Computed values

Crystal & Symmetry & System & Functional & Remark & Result & experimental value \\
\hline
Cs$_2$PdPt$_3$O$_6$ & R$\bar{3}$m, rhombohedral & - & HSE06 & - & theoretical lowest direct bandgap 1.44 eV; theoretical fundamental gap including spin–orbit effects 0.78 eV; theoretical direct band gap with SOC 1.31 eV & - \\
Zn2Be3Si5N10 & Pc & - & HSE06 & - & theoretical lowest direct bandgap 6.53 eV & - \\
Ca$_2$V$_3$O$_8$ & P6$_3$, hexagonal & - & HSE06 & - & theoretical lowest direct bandgap 3.13 eV & - \\
Cs$_2$Ga$_3$(As$_3$O$_{10}$)(AsO$_4$)$_2$ & C2/c, monoclinic & - & r2SCAN & - & theoretical lowest direct bandgap 3.60 eV & - \\
Bi$_2$FeGaO$_6$ & R3, rhombohedral & - & HSE06 & - & theoretical lowest direct bandgap 3.49 eV & - \\
HoAgTeS & P3m1 & - & HSE06 & 4f levels left out & theoretical lowest direct bandgap 2.72 eV & - \\
Rb$_2$Cu$_2$TiS$_4$ & P4$_2$/mcm, tetragonal & at the r2SCAN geometry & LC-ωPBE & - & theoretical lowest direct bandgap 7.77 eV & - \\
Na3Bi2USe6 & C2/m & - & HSE06 & - & theoretical lowest direct bandgap 1.29 eV & - \\
zincblende BeTe & - & - & HSE06+D3 & - & theoretical lowest direct bandgap 4.42 eV; theoretical fundamental gap including spin–orbit effects 2.21 eV; theoretical density 5.33 g cm⁻³; ΔE vs. competing phases -451 meV per atom & smallest direct gap 4.1 eV (zinc blende, 300 K, optical reflection), band gap 2.8 eV (indirect), density 5.09 g/cm³ \\
ScSb$_3$Te$_6$ & C2/m, monoclinic & - & HSE06+D3 & - & theoretical lowest direct bandgap 0.48 eV; theoretical density 6.50 g cm⁻³; ΔE vs. competing phases 30 meV per atom & - \\
K$_2$ReH$_9$ & P$\bar{6}$2m, hexagonal & - & revTPSS & - & theoretical lowest direct bandgap 5.70 eV & - \\
RbKAgP & P2$_1$/m, monoclinic & - & HSE06 & - & theoretical lowest direct bandgap 1.86 eV; theoretical fundamental gap including spin–orbit effects 1.84 eV & - \\
Li3BaReN3 & R-3 & - & HSE06 & - & theoretical lowest direct bandgap 1.58 eV; theoretical fundamental gap including spin–orbit effects 1.39 eV; theoretical direct band gap with SOC 1.54 eV & - \\
BeAs$_2$O$_6$ & C2, monoclinic & - & HSE06 & - & theoretical lowest direct bandgap 5.37 eV; theoretical fundamental gap including spin–orbit effects 5.33 eV; theoretical density 3.78 g cm⁻³; ΔE vs. competing phases -9 meV per atom & - \\
Sr$_3$ThS$_7$ & Imm2, orthorhombic & - & HSE06 & - & theoretical lowest direct bandgap 2.56 eV; theoretical fundamental gap including spin–orbit effects 2.53 eV; theoretical direct band gap with SOC 2.55 eV & - \\
NaLiCdSnS$_4$ & Pc, monoclinic & - & HSE06 & - & theoretical lowest direct bandgap 3.26 eV & - \\